Calculated properties

Within r2SCAN+rVV10, Cd₂OSe in Pnma (same cell size and shape as Cd₂OS) (remark: doubtful: it relaxed to a cell whose proportions differ from the given one's by over 8%) is found to have a calculated smallest direct gap of 0.318 eV.
Within hybrid DFT (HSE06), CsBrF6 in R-3m (+3% uniaxial strain along [0001]) is found to have a calculated smallest direct gap of 5.301 eV, an energy relative to the unstrained cell of 0.299 meV/atom and a uniaxial stress, positive in tension of 0.309 GPa.